Calculated properties

compound; symmetry; method; remark; net moment [μB/formula unit]
Cr16SiC4; C2/m; r²SCAN; -; 0.00
Bi₃In₄Na; P3̄m1; r²SCAN+rVV10; -; 0.00
V₃TaO₆; R3; r²SCAN+U; -; 2.0
FeLi₂P₂O₇; C2/c; r²SCAN+U; -; 0.00
HgSbS₃; P1̄; r²SCAN+rVV10; -; 0.00
TiWP₃O₁₂; R3c; r²SCAN+U; -; 0.00
TlGdTe₂; R3̄m; PBEsol+SOC; other calculations of this phase find no net moment; 6.94
Pt₆Co₅W; Cmmm; HSE06; -; 11.31
Al₄Co₅V; P4/mmm; r²SCAN; -; 0.00
SmBi3; Pm-3m; r²SCAN+rVV10; 4f moments left out; 0.00
FeZnGe2O6; R3; HSE06; another spin order may be lower; 4.0
NiLa₄O₇; C2/m; r²SCAN; -; 0.00